## NiFe6Ge (C2/m, no. 12)
DFT (r2SCAN) results
remark: metallic, and in good metals electrons carry most of the heat
Pugh's ratio B/G: 3.49
longitudinal wave velocity: 5.28 km s⁻¹
transverse wave speed c_T: 2.40 km s⁻¹
mean sound speed: 2.71 km s⁻¹
Debye temperature: 353 K
minimum lattice thermal conductivity: 1.1 W/mK

## Bi2Sc4AsSe (P2/m, no. 10)
DFT (r2SCAN) results
number of electrons in occupied 4s states per As atom: 1.6
occupied As 4s band center relative to the Fermi level: -11.45 eV
number of electrons in occupied 4p states per As atom: 4.1
occupied As 4p band center relative to the Fermi level: -3.38 eV
number of electrons in occupied 4p states per Se atom: 4.8
occupied Se 4p band center relative to the Fermi level: -4.97 eV

## GaTe glass (atomic ratio Ga:Te = 11:89)
r2SCAN with HSE06's shift results
remark: a learned potential made the glass
n at 1550 nm: 4.746

## Ge4TeSeS4 (P1)
N12 results
remark: doubtful: it relaxed to a cell whose proportions differ from the given one's by over 8%
E_form: -0.20 eV per atom

## Bi3Y6SbSe2 (C2/m, no. 12)
r2SCAN+rVV10 results
small-sphere absorption in water over the 400–700 nm range: 12 μm²/μm³
small-sphere absorption in water over the 700–1350 nm range: 8.7 μm²/μm³

## CoAuCu (P3m1), +1% biaxial strain in the (11-20) plane
EAM (force field) results
average volume per atom: 13.7 Å³/atom

## KLaTe2 (R-3m), K vacancy, in the growth that favours it most
r2SCAN+rVV10 with HSE06 band edges results
remark: further charges may be stable
formation energy (charge +1, Fermi level at VBM): 1.72 eV
formation energy (charge 0, Fermi level at VBM): 1.68 eV
formation energy (charge -1, Fermi level at VBM): 1.83 eV

## Sn7AlMg8As16 (I-4, no. 82)
DFT (r2SCAN) results
average volume per atom: 27.3 Å³/atom

## AlN(10−10)/Pt(111) interface
r2SCAN+rVV10 results
equilibrium interfacial distance d_0: 2.17 Å

## Pt3CoY4 (Pmm2, no. 25)
DFT (r2SCAN) results
Co-site μ_spin magnitude (incl. SOC): 1.68 μ_B
net spin magnetisation including spin-orbit coupling: 1.16 μB per formula unit

## IrRhPdS4 (Imma, no. 74)
DFT (r2SCAN) results
(ρλ)_max (worst transport axis): 25.3 ×10⁻¹⁶ Ω m²

## Na2PdCl6 (R-3)
r2SCAN+D3(BJ) results
average volume per atom: 22.6 Å³/atom

## chromium tetraphosphide (C2/c, no. 15)
optB86b-vdW results
computed bandgap energy: 0.00 eV

## CuAgSr2Se2F2 (P-4m2, no. 115), holes
HSE06 + SOC results
thermopower at 600 K for a doping level of 1e+18 cm⁻³: 648 μV/K
thermopower at 600 K for a doping level of 1e+19 cm⁻³: 450 μV/K
thermopower at 600 K for a doping level of 1e+20 cm⁻³: 260 μV/K
thermopower at 600 K for a doping level of 1e+21 cm⁻³: 107 μV/K

## Ba2TeSe (Pmmn)
r2SCAN + SOC results
Seebeck coefficient S of the undoped material at 900 K: -468 μV/K

## Pd2RhCo (P-6m2, no. 187), double counting: fixed, bands: pbesol, kelvin: 600
PBEsol+DMFT at 600 K with a fixed double counting, paramagnetic results
gap in the paramagnetic DMFT spectral function: 0.0 eV
DMFT quasiparticle mass enhancement m*/m_b: 3.07
Sommerfeld coefficient γ per formula unit from DMFT: 68.0 mJ/(mol K²)
largest dynamically screened local magnetic moment along a single axis in the paramagnetic phase (DMFT): 1.66 μ_B
largest instantaneous local magnetic moment along one axis from DMFT: 1.93 μ_B

## K2HgPo2 (Ibam)
r2SCAN+rVV10 results
principal component of the electric field gradient at the potassium site: 0.91 ×10²¹ V/m²
(V_xx − V_yy)/V_zz at the K site: 0.57
abs(C_Q) for K: 1.32 MHz
highest pure quadrupole resonance frequency of potassium: 0.696 MHz
principal component of the electric field gradient at the polonium site: -74.3 ×10²¹ V/m²
(V_xx − V_yy)/V_zz at the Po site: 0.01

## junction between ZnSe and Hg0.625Cd0.3125Mg0.0625S, pseudomorphic on ZnSe(001)
HSE06 + SOC results
conduction-band offset (Hg0.625Cd0.3125Mg0.0625S minus ZnSe): -1.44 eV
valence-band offset (ZnSe minus Hg0.625Cd0.3125Mg0.0625S): 0.0792 eV
computed band gap E_g of ZnSe: 2.32 eV
computed band gap E_g of Hg0.625Cd0.3125Mg0.0625S: 0.963 eV

## PdAu3 (I4/mmm)
Ziman's formula (on r2SCAN's electron-phonon coupling, with PBEsol's spin-orbit correction) results
r2SCAN phonon-limited temperature coefficient of resistivity α at 300 K with any correction for spin-orbit coupling: 0.346 % per K

## ZnCu2GeSe2S2 (Pmn2_1, no. 31)
DFT (r2SCAN) results
number of electrons in occupied 3d states per Cu atom: 9.8
VBM-referenced center of mass of the occupied Cu 3d partial DOS: -1.96 eV
number of electrons in occupied 3d states per Zn atom: 10
VBM-referenced center of mass of the occupied Zn 3d partial DOS: -7.49 eV
number of electrons in occupied 4s states per Ge atom: 1.3
VBM-referenced center of mass of the occupied Ge 4s partial DOS: -10.65 eV

## Fr2LiH3 (Cmcm)
r2SCAN+rVV10 results
principal component of the electric field gradient at the francium site: 13.8 ×10²¹ V/m²
(V_xx − V_yy)/V_zz at the Fr site: 0.27
principal component of the electric field gradient at the lithium site: -0.123 ×10²¹ V/m²
(V_xx − V_yy)/V_zz at the Li site: 0.57
abs(C_Q) for Li: 0.119 MHz
highest pure quadrupole resonance frequency of lithium: 0.062 MHz

## Ti3B2 (P4/mbm, no. 127)
DFT (r2SCAN) results
computed bandgap energy: 0.00 eV

## Al4NiTm (Cmcm, no. 63)
DFT (r2SCAN) results
C11: 193 GPa
C12: 46.7 GPa
C13: 81.8 GPa
C22: 212 GPa
C23: 62.7 GPa
C33: 152 GPa

## Ag5NaCl6 (C2/m, no. 12)
DFT (r2SCAN) results
E_above_hull: 2 meV per atom
cohesive energy per atom: 2.82 eV per atom
theoretical density: 5.00 g/cm³